composition	unit-cell volume (measured) [Å³]
Ru (hcp, P63/mmc, 2 atoms per cell, 293 K)	27.15